First-principles data

| compound | symmetry | system | functional | remark | result |
|---|---|---|---|---|---|
| Sr4Cu4BiSb3 | Imm2 | - | PBEsol | - | bulk elastic modulus 52 GPa |
| β-GaS | P63/mmc | - | r2SCAN + SOC | - | Seebeck coefficient along a at zero doping and T = 900 K -788 μV/K; Seebeck coefficient along c at zero doping and T = 900 K 528 μV/K |
| La2Co2Sn | C2/c | - | r2SCAN | - | largest sphere-integrated spin magnetic moment 1.60 μB; average spin splitting in the highest 1 eV of occupied states 0.081 eV; average spin splitting in the lowest 1 eV of unoccupied states 0.12 eV; largest transport spin polarization 18 %; energy of the lowest competing magnetic order relative to the lowest altermagnetic order 18 meV per magnetic atom |
| tetragonal Sn(110)/monoclinic NbSb2(20-1), coincidence cell 2 | - | - | r2SCAN+rVV10 | - | ideal work of separation 1.23 J/m²; smallest cross-interface atomic separation 2.85 Å; Φ(Sn) − Φ(NbSb2) -0.296 eV |
| HfP2 | Pnma | - | r2SCAN | - | calculated E_g^SOC 0.00 eV |
| La2Ni4SbP3 | P-4m2 | - | r2SCAN | metallic, and in good metals electrons carry most of the heat | bulk modulus divided by modulus of rigidity 2.34; longitudinal elastic wave velocity (v_l) 5.29 km s⁻¹; transverse speed of sound 2.76 km s⁻¹; Debye velocity 3.09 km s⁻¹; Debye temperature (Θ_D) 361 K; κ_L,min 0.93 W/(m·K) |
| Ac2(CN2)Se2 | C2/m | - | HSE06 | - | calculated band-gap energy 3.71 eV |
| NaB(OH)4 | P212121 | - | r2SCAN | - | conduction-band density-of-states effective mass 0.54 m_0; N_C (300 K) 9.9e+18 per cm³; E_CB2 − E_CB1 1.38 eV; hole effective mass 12 m_0; valence band DOS mass 17 m_0; N_V (300 K) 1.8e+21 per cm³ |
| C2H7N4O5PZn | P21/c | - | r2SCAN+rVV10 shifted to the HSE06 gap | - | threshold energy for direct absorption of 1 per micrometer 6.20 eV; calculated E_onset − E_g 0.01 eV; threshold energy for direct absorption of 10 per micrometer 6.47 eV; 589 nm absorption coefficient due to k-conserving transitions 0.00 per μm; limiting efficiency of a 0.5-micrometre-thick solar cell based on the direct absorption spectrum 0.0 % |
| Si-III | - | Ge_{Si} center, 1/64 substitution | r2SCAN+SOC | doubtful: it includes the strain energy of another functional's geometry | substitution energy E_sub 0.22 eV |
| VMo2Al | Ama2 | - | r2SCAN | - | absorptive part of the interband relative permittivity at 3 eV 24; absorptive part of the interband relative permittivity at 5 eV 11 |
| C6H6N4O2 | P-1 | - | HSE06 | - | calculated band-gap energy 3.87 eV |
| ScNb5 | Cmmm | - | r2SCAN | - | principal EFG component V_zz at the Sc site 1.25 ×10²¹ V/m²; Sc-site field-gradient asymmetry parameter 0.44; magnitude of the Sc quadrupole coupling constant 6.64 MHz; maximum scandium nuclear quadrupole resonance (NQR) frequency 1.39 MHz |
| Ho2Te3 | Fddd | - | r2SCAN+rVV10 | - | ⟨q_Bader⟩(Ho) 1.77 e; ⟨q_Bader⟩(Te) -1.18 e |
| CaCrNpO6 | C2/c | - | r2SCAN | - | conduction-band density-of-states effective mass 6.6 m_0; N_C (300 K) 4.3e+20 per cm³; E(next same-spin CB) − E(lowest CB) 0.00 eV; energy separation to the opposite-spin conduction band minimum 1.10 eV; hole effective mass 3.5 m_0; valence band DOS mass 1.9 m_0 |
| Ca2La2Y | P-3m1 | - | r2SCAN | - | magnetic moment per atom 0.00 μ_B/atom |
| I4/mmm Sr4P2O(001) on Fd-3m Si(100) | - | - | r2SCAN+rVV10 with HSE06 band edges | - | valence band discontinuity ΔE_v (positive if higher in Sr4P2O) -0.224 eV; conduction band discontinuity ΔE_c (positive if higher in Sr4P2O) 0.566 eV |
| Mg3Cu2Ga4 | C2/m | - | r2SCAN | - | rigidity modulus 29.3 GPa; Young's modulus E 77.2 GPa; lateral contraction ratio ν 0.32; ρ 5.26 g/cm³; bulk modulus 66.3 GPa; universal elastic anisotropy index 1.8 |
| Sc6RuGa2 | P-62m | (10-10) surface, 6.6 Å film | r2SCAN | - | surface energy σ 1.39 J/m² |
| ScMnCo | Imma | - | r2SCAN | metallic, and in good metals electrons carry most of the heat | bulk modulus divided by modulus of rigidity 1.90; longitudinal elastic wave velocity (v_l) 5.55 km s⁻¹; transverse speed of sound 3.09 km s⁻¹; Debye velocity 3.44 km s⁻¹; Debye temperature (Θ_D) 415 K; κ_L,min 1.1 W/(m·K) |
| HoMn4Al8 | I4/mmm | dilute Sn dopant | r2SCAN | it replaces Al; with a chemical potential of -0.23 eV for the replaced atom | solution enthalpy referenced to the pure solute element 0.48 eV |
| TaSe3 | P21/m | - | r2SCAN+rVV10 | - | bulk elastic modulus 46 GPa |
| SrMgAg2Au4 | R-3m | - | r2SCAN | - | principal EFG component V_zz at the Sr site -2.38 ×10²¹ V/m²; Sr-site field-gradient asymmetry parameter 0.00; magnitude of the Sr quadrupole coupling constant 17.6 MHz; maximum strontium nuclear quadrupole resonance (NQR) frequency 2.93 MHz; principal EFG component V_zz at the Mg site -0.40 ×10²¹ V/m²; Mg-site field-gradient asymmetry parameter 0.00 |
| Ag2GaBS4 | I-4 | (110) facet, S-terminated, with AgB beneath, from the bulk band edges | HSE06 | - | surface IP 6.44 eV |
| La2Pd3Zn4Ga | P-4m2 | - | r2SCAN | - | plasma energy 3.98 eV; rms Fermi velocity ⟨v_F²⟩^(1/2) 4.64 ×10⁵ m/s; λ × ρ_0 15.8 ×10⁻¹⁶ Ω m²; ħω_p,min 2.56 eV; largest principal plasma frequency 4.53 eV; ρλ product along the best axis 12.2 ×10⁻¹⁶ Ω m² |
| CaCu2In | Fm-3m | - | PBEsol | - | formation energy per atom -0.13 eV/atom |
| Mn3Sn2 | Pnma | biaxially strained by -0.75% in the (001) plane | PBEsol+DMFT | - | long-time d-shell moment in the paramagnet (maximum over sites) 2.668 μB; largest instantaneous d-shell magnetic moment 3.056 μB |
| beta-Ga2O3 | C2/m | Ge_{Ga}-Zr_{Ga} complex | r2SCAN | at or just beyond a band edge in HSE06 | (0/2+) level relative to the valence band maximum 3.31 eV |
| Y2Ir4AlSn3 | P-4m2 | - | r2SCAN | - | CIE L* 75; colour parameter a* -2; b* 2; chroma in the CIE L*a*b* colour space 3 |
| LaMoO4 | C2/c | - | GW (G0W0@HSE06) | - | calculated band-gap energy 1.88 eV |
| Ca5GeBr12 | C2/m | at 300 kelvin | r2SCAN+rVV10 | - | a-axis phonon thermal conductivity κ_ph 2.3 W/(m·K); lattice contribution to the b-axis thermal conductivity 2.2 W/(m·K); lattice thermal conductivity along [001] 0.54 W/(m·K) |
| a-Sn0.79Si0.21O2 | - | - | r2SCAN+rVV10 | a learned potential made the glass | mass density 5.69 g/cm³ |